DFT results

Crystal, Space group, System, Method, Isomer shift against CaSnO3 or SnO2 (Sn) [mm/s], Quadrupole splitting (Sn) [mm/s], Field gradient Vzz (Sn) [×10²¹ V/m²], Field gradient's asymmetry (Sn)
NbRuRhSn, I-4m2, tin-119 Mössbauer spectra, DFT-r2SCAN, 1.31, -0.42, 5.06, 0.00
ScPd6Sn, P4/mmm, tin-119 Mössbauer spectra, DFT-r2SCAN, 1.69, -0.21, 2.55, 0.00
BaPdSn2, R-3m, tin-119 Mössbauer spectra, DFT-r2SCAN, 2.02, 0.16, -1.90, 0.00
Dy3CuSnSe7, P6_3, tin-119 Mössbauer spectra, DFT-r2SCAN, 1.65, 0.17, -2.06, 0.00
Pd4CuSn, C2/m, 119Sn Mössbauer spectrum, DFT-r2SCAN, 1.46, -0.35, 4.18, 0.33
La4IrSn, C2/c, tin-119 Mössbauer spectra, DFT-r2SCAN, 1.86, -0.43, 5.11, 0.16
La2Au15Sn2, R-3m, tin-119 Mössbauer spectra, DFT-r2SCAN, 2.39, 1.45, -17.4, 0.00